formula & space group & case & functional & result \\
\hline
ordered Hf0.5Zr2.5Ru2 & P4/mmm & - & r2SCAN & resistivity times mean free path along worst axis 30.5 ×10⁻¹⁶ Ω m² \\
BaSrRhGe & R3m & (11-20) surface, 6.5 Å film & PBEsol & density of states within about 0.2 eV of the Fermi level 0.895 states/eV per atom \\